SevenNet-l3i5 (machine-learned potential) run on SrSi4O9 in P-6c2 finished: compression modulus = 134 GPa